Q: What does HISS give for ordered In₀.₂Ga₀.₈Sb [I4̄m2]?
A: The unit cell volume (20 atoms) is 589.5 Å³.

Task: estimate the r2SCAN meta-GGA result for Fe₃B [Cmcm].
Answer: unit cell volume (Z = 4) 158.9 Å³ and volume per atom 9.930 Å³

Task: estimate the r2SCAN meta-GGA result for CaH₄Se₂Br₂ [C2/m].
Answer: unit cell volume (Z = 2) 416.2 Å³

Task: estimate the MACE-MPA-0 (machine-learned potential) result for Ba₃SrNb₂O₉ [P3̄m1].
Answer: unit cell volume 246.4 Å³, number of atoms in the cell 15 and volume per atom 16.42 Å³

Task: estimate the r²SCAN+rVV10 result for TaWTe₄ [C2/m].
Answer: unit cell volume (24 atoms) 627.4 Å³

Q: What does PET-OMat-S (machine-learned potential) give for Sn₃Ge₂Pb [P3m1]?
A: The unit cell volume is 201.7 Å³, the number of formula units Z is 1 and the volume per atom is 33.61 Å³.

Task: estimate the HSE06+D3 result for C16H8Br2P2O2 [P21/c] (remark: doubtful: the cells may differ in a second way, such as a distortion that only some of them made, so their differences needn't come from the stated change).
Answer: unit cell volume (60 atoms) 720.4 Å³

Task: estimate the DFT (PBEsol) result for BaPt₃P [P4mm].
Answer: unit cell volume 94.30 Å³, number of formula units Z 1 and volume per atom 18.86 Å³

Q: What does vdW-DF3-opt2 give for PbFCl-type SrClF?
A: The unit cell volume (Z = 2) is 116.6 Å³ and the volume per atom is 19.44 Å³.

Q: What does r2SCAN meta-GGA give for NiPt [P2]?
A: The unit cell volume (Z = 6) is 159.4 Å³ and the volume per atom is 13.28 Å³.

Task: estimate the DFT (PBEsol) result for rutile VO₂.
Answer: unit cell volume 57.88 Å³ and number of formula units Z 2

Task: estimate the SevenNet-0 (machine-learned potential) result for Al3B2P5 [Imm2].
Answer: unit cell volume (Z = 2) 336.3 Å³

Q: What does r2SCAN meta-GGA give for TiTa₂Mo [Immm]?
A: The unit cell volume is 137.0 Å³ and the number of atoms in the cell is 8.

Task: estimate the DFT (PBEsol) result for ZrMoN2 [P-3m1].
Answer: unit cell volume (Z = 1) 43.42 Å³ and volume per atom 10.86 Å³

Q: What does PET-OMat-S (machine-learned potential) give for InGaAsP [P-4m2]?
A: The unit cell volume (8 atoms) is 200.5 Å³.

Task: estimate the r²SCAN+rVV10 result for AcSb₂O₄I [Amm2].
Answer: unit cell volume 325.8 Å³ and number of atoms in the cell 16

Q: What does DFT (PBEsol) give for Sn₂Ge₃Si₃ [Amm2]?
A: The unit cell volume is 390.6 Å³, the number of formula units Z is 2 and the volume per atom is 24.41 Å³.

Task: estimate the r2SCAN meta-GGA result for Rb₂Cr₂O₇ [C2/c].
Answer: unit cell volume (Z = 4) 781.0 Å³

Q: What does r2SCAN meta-GGA give for Rb₄CaP [P3̄m1]?
A: The unit cell volume is 792.4 Å³, the number of atoms in the cell is 12 and the volume per atom is 66.03 Å³.

Task: estimate the r²SCAN+U result for Y₃FeO₆ [Cmc2₁].
Answer: unit cell volume (40 atoms) 533.2 Å³

Q: What does DFT (PBE) give for Ba3Ni4Si16 [I4/mmm]?
A: The unit cell volume (Z = 2) is 809.6 Å³.

Task: estimate the r2SCAN meta-GGA result for Sr3Ca3Pb10 [C2].
Answer: unit cell volume (32 atoms) 1027 Å³

Q: What does r2SCAN meta-GGA give for HfPd [Cmcm]?
A: The unit cell volume (Z = 4) is 147.8 Å³.

Q: What does DFT (PBEsol) give for LaAg [Pm3̄m]?
A: The unit cell volume (2 atoms) is 52.95 Å³.